Computed values

Compound  Symmetry  Case  Functional  Remark  Result
trigonal Zn₃Hg₂MgTe₆  #156  -  SevenNet-l3i5 (machine-learned potential)  -  bulk elastic modulus 37 GPa
CdCuSb2  Amm2  -  PBEsol  -  calculated energy gap 0.00 eV
tetragonal Al₃IrTc  #107  -  revTPSS  -  density 8.91 g/cm^3; electronic DOS g(EF) 0.69 per eV per atom
orthorhombic SnRhLa₃  #62  -  r2SCAN  -  DOS at EF with SOC 0.74 per eV per atom
cubic Cr₄MgSe₈  #216  -  r2SCAN  may be too low, without LO-TO splitting  upper limit of the phonon spectrum 319 1/cm
B2 HfRu  Pm-3m  -  r²SCAN + spin-orbit coupling  The undoped crystal's own electrons and holes change the coefficient by 10 μV/K or more up to 10²¹ per cm³ at 300 K, up to 10²¹ at 600 K and up to 10²¹ at 900 K, and the second set's often at heavier doping and lower temperature too. Those values hang on the overlap, and on giving electrons and holes the same relaxation time  intrinsic S at room temperature (DOS scattering model) 4 μV K⁻¹; intrinsic S at T = 600 K (DOS scattering model) 11 μV K⁻¹; intrinsic S at T = 900 K (DOS scattering model) 19 μV K⁻¹
orthorhombic FeC₄O₄  #72  -  rVV10  -  atomic volume 14.2 Å³/atom
tetragonal InGe₂NbO₈  #119  -  r2SCAN  -  high-frequency dielectric constant 4.55; ε0 − ε∞ 12.0; RI 2.13; refractive index anisotropy (Δn) 0.120; reflectance in the transparent region below the gap 0.131; electronic polarizability 17.7 Å³ per formula unit
trigonal Li₁₄P₂O₃N₆  #147  n-type conduction  r²SCAN + spin-orbit coupling  -  S (600 K, doping 1e+18 cm⁻³) -585 μV K⁻¹; S (600 K, doping 1e+19 cm⁻³) -390 μV K⁻¹; S (600 K, doping 1e+20 cm⁻³) -223 μV K⁻¹; S (600 K, doping 1e+21 cm⁻³) -108 μV K⁻¹
Sr3Ge2P4  P21/c  -  r²SCAN+rVV10  -  average Bader volume per Sr atom 19.6 Å³; average Bader volume per Ge atom 17.5 Å³; average Bader volume per P atom 33.2 Å³
orthorhombic AlGa₂Pt₂NiTi₃  #38  -  r2SCAN  -  electric field gradient Vzz at Ni 0.71 ×10²¹ V/m²; size of the Ni NMR quadrupolar coupling CQ 2.79 MHz; frequency of the uppermost Ni NQR line 1.41 MHz; electric field gradient Vzz at Ga 4.40 ×10²¹ V/m²; gallium electric field gradient (EFG) asymmetry parameter 0.46
orthorhombic ZnMgSe₂  #31  hydrogen at an interstitial site (Hᵢ)  r²SCAN+rVV10 with HSE06 band edges  -  ε(+/-) − Ev 1.64 eV; Ec − ε(+/-) 1.34 eV
monoclinic VCuSrSe₃  #11  -  r2SCAN  -  average net Bader charge per Sr atom 1.51 e; average net Bader charge per Cu atom 0.34 e; average net Bader charge per V atom 1.38 e; average net Bader charge per Se atom -1.08 e
trirutile zinc tantalate  -  aluminum substituting for zinc (AlZn)  r²SCAN with HSE06 band edges  -  0–0 transition energy for hole capture starting from charge state 0 3.84 eV; Franck–Condon shift for hole capture at charge 0 0.99 eV; mean phonon energy Eph for capture of a hole by the 0 charge state 67 meV; S (Huang–Rhys, lower bound) for h⁺ capture at q = 0 14.7; classical hole capture barrier (q = 0) 2.07 eV; peak emission energy Eem for hole capture at charge 0 (if radiative) 2.85 eV
tetragonal neptunium (Np)  #129  +1.2% biaxial strain in the (001) plane  PBEsol  -  lowest zone-centre optic mode frequency (negative when imaginary) 75.11 1/cm
orthorhombic K₃B₅O₁₀H₂  #43  -  r2SCAN  -  O 2p orbital occupancy per atom 5.0; VBM-referenced center of mass of the occupied O 2p partial DOS -2.70 eV
ThZrTiO6  Cm  (010) surface, 3.9 Å film  r2SCAN  -  surface ionisation energy 6.99 eV
monoclinic CuPdSe₄  #10  -  r2SCAN  -  density 6.223 g/cm^3; nearest-neighbor distance averaged over all atoms 2.399 Å; lattice constant a 5.011 Å; b-axis lattice constant 3.667 Å; unit cell dimension c 7.056 Å; lattice angle β of the conventional cell 90.82 °
MnV3S6  P6322  -  r2SCAN  -  bulk-to-shear modulus ratio 1.19; speed of longitudinal sound waves 5.71 km/s; vt 3.59 km/s; mean sound velocity vm 3.95 km/s; θD 458 K; minimal lattice thermal conductivity (k_min) 1.1 W/m-K
orthorhombic Pd₁₃Ni₃  #38  -  r²SCAN+DMFT at 600 K with a fixed double counting  -  magnetic-ion contribution to the states at the poorer edge of the DMFT gap (0 if there is no gap or a wide band sets it) 0.00 %
alpha-titanium(III) oxide  -  -  LAK  in its own antiferromagnetic order  magnetic moment per atom 0.00 μ_B/atom
rutile germanium dioxide  #136  lithium interstitial migration, +1 charge state  HSE06  -  Em along [0 0 1] 0.02 eV
monoclinic FeMg₁₃  #12  -  r2SCAN  -  number of interstitial electrons per formula unit 1.26
zinc-blende CdTe  F-43m  In on Cd's site next to a vacancy of Cd  HSE06  shallow levels aren't counted  highest stable charge state 1 e; minimum stable charge -1 e
ZrMo3S7Cl  P1  middle pair  HSE06+D3(BJ)  doubtful: it includes the strain energy of another functional's geometry  E_int of the pair (< 0 for attraction) 0.448 eV
tetragonal Fe₃Zr₂Hf  #123  -  r2SCAN  metallic, and in good metals electrons carry most of the heat  bulk-to-shear modulus ratio 2.04; speed of longitudinal sound waves 4.90 km/s; vt 2.66 km/s; mean sound velocity vm 2.97 km/s; θD 352 K; minimal lattice thermal conductivity (k_min) 0.90 W/m-K
hexagonal Mo₃Rb₂As₃  #187  -  r²SCAN+rVV10  -  dNN(Mo–As) 2.62 Å; dNN(Rb–As) 3.39 Å
tetragonal Au₂Ca₅N₄  #130  -  r²SCAN shifted to the HSE06 gap  -  index of refraction at 589 nm for light polarized perpendicular to the c-axis 2.52; n (E ∥ c, λ = 589 nm) 3.24
tetragonal Al₂CuAgSe₄ (1 0 3) surface  #121  -  r2SCAN  -  surface energy σ 0.41 J m⁻²
tetragonal Sc₄CSb₂ (1 0 1) surface  #139  top layer a half-occupied layer of Sb, then Sc  r2SCAN  -  average surface formation energy 1.19 J m⁻²; mean surface stress (fxx + fyy)/2 (tension positive) 1.1 N/m
Mo3Ru3Ga2  R3m  +3% biaxial strain in the (0001) plane  mBEEF  -  DOS near EF (about ±0.2 eV) 0.289 states/eV per atom
hexagonal vanadium arsenide (VAs)  #187  -  r2SCAN  -  atomic volume 15.0 Å³/atom